ScHf2InN (space group P4/mmm) | r2SCAN meta-GGA | average interband ε₂ between 800 and 2500 nm 19
RhIr5Al6 (space group Cmmm, No. 65) | r2SCAN meta-GGA | average interband ε₂ between 800 and 2500 nm 25
Sr2Ge2Bi (space group Cmmm) | r2SCAN+rVV10 | average interband ε₂ between 800 and 2500 nm 17
Pd3Pt (space group Cmmm) | r2SCAN meta-GGA | average interband ε₂ between 800 and 2500 nm 47